compound, space group, system, functional, remark, result, measured
Rh₂MoTa, #123, superlattice with 3/3 periodicity, r²SCAN, -, electronic density of states near the Fermi level (within about 0.4 eV) 0.679 states/eV per atom, -
Y₂LaS₃, #164, -, r²SCAN, -, product of resistivity and electron mean free path along the least favourable axis 13.0 ×10⁻¹⁶ Ω m², -
W₂O₁₁P₂, #62, "nitrogen-for-oxygen substitution, on the 4c site with fractional coordinates (0.49, 0.25, 0.11)", HSE06, -, (3+/2+) level relative to the valence band maximum 0.82 eV; (3+/2+) level's depth below the conduction band minimum 3.14 eV; (2+/+) level relative to the valence band maximum 1.95 eV; (2+/+) level's depth below the conduction band minimum 2.01 eV; (+/-) level relative to the valence band maximum 2.19 eV; (+/-) level's depth below the conduction band minimum 1.77 eV, -
a-In₀.₅Si₀.₃Zn₀.₂O₁.₅₅, -, -, r2SCAN+rVV10, a learned potential made the glass, mean Born charge of In 3.21 e; mean Born charge of O -1.93 e; mean Born charge of Si 3.22 e; mean Born charge of Zn 2.11 e, -
Pt₂TiSe₄Te₂, #164, -, LDA, doubtful: it includes the strain energy of another functional's geometry, formation enthalpy -0.6 eV/atom, -
NiCuAl, Cmcm, -, r²SCAN, -, magnetic moment per atom 0.0 μB per atom, -
Cu₂TlF₈, #97, -, r²SCAN, -, Cu atomic magnetic moment μ(Cu) 0.39 μB, -
β-Li₃PO₄, -, -, an optimally tuned hybrid, -, calculated bandgap 10.3 eV, "Li3PO4 (γ, Pnma): band gap 8.0 eV (single crystal)"